Calculated properties

formula & symmetry & case & method & remark & top zone-centre optical mode [1/cm] \\
\hline
Rb₂HfIBr₅ & I4mm & +1.5% [110]/[001] shear strain & PBEsol & without LO-TO splitting & 198 \\
KRbLaYTe₄ & P2/m & (001) plane strained biaxially by -1.6% & PBEsol & without LO-TO splitting & 169 \\
TaOI₂ & C2/m & - & r²SCAN+rVV10 & without LO-TO splitting & 401 \\
YAgSe2 & P-421m & - & r2SCAN & without LO-TO splitting & 197 \\
LiAlHf₂O₆ & Pmm2 & - & SevenNet-l3i5 (machine-learned potential) & without LO-TO splitting & 819 \\
ordered Sn₀.₁₂₅Ge₀.₂₅Si₀.₆₂₅ & I4̄2m & - & GFN1-xTB (tight binding) & without LO-TO splitting & 457 \\
Zr₂S & P6₃/mmc & - & HSEsol & without LO-TO splitting & 341 \\
Mg₄Au₄GaHg₃ & P4̄3m & - & HSE06 & without LO-TO splitting & 222 \\
Sr2NiCuSb2 & P-6m2 & +2.4% biaxial strain in the (0001) plane & r2SCAN & without LO-TO splitting & 176 \\
CuPtF₆ & P1̄ & - & r2SCAN & without LO-TO splitting & 627 \\
NaSbP₂S₆ & P2₁ & - & r2SCAN & without LO-TO splitting & 672 \\
Pb₃CdSe₂Te₂ & R3m & in the Hg₃CdSe₂Te₂ lattice & PET-MAD-S 1.6 (machine-learned potential) & without LO-TO splitting & 190 \\
LiLaSe2 & R-3m & - & r2SCAN & without LO-TO splitting & 245 \\
A15 Cr₃Ge & - & (111) plane strained biaxially by -1.5% & r2SCAN & without LO-TO splitting & 343 \\
SrScIrO6 & P312 & - & r2SCAN & without LO-TO splitting & 735 \\
NiTeF₂ & R3̄m & - & r²SCAN+U+rVV10 & has imaginary modes; without LO-TO splitting & 409 \\
AuPt₂Zn & I4̄m2 & (001) plane strained biaxially by -3% & r2SCAN & without LO-TO splitting & 176 \\
Hg3HfSe2Cl6 & P21/c & - & r²SCAN+rVV10 & without LO-TO splitting & 332 \\
MgTi₃N & Pm3̄m & - & PBEsol & without LO-TO splitting & 621 \\
Ba₂CuO₃ & Immm & uniaxially strained by +1% along [001] & r2SCAN & without LO-TO splitting & 448 \\
YNiAs & P63mc & on the lattice of YPdAs & r2SCAN & without LO-TO splitting & 191 \\
Zn2Hg4Se5Te & P3m1 & +1% biaxial strain in the (10-10) plane & PBEsol & without LO-TO splitting & 212 \\
B19 TiAu martensite & - & +1.5% equibiaxial strain in (001), other strain components zero & PBEsol & without LO-TO splitting & 215 \\
K2BrCl & Cmmm & - & PBEsol & without LO-TO splitting & 158 \\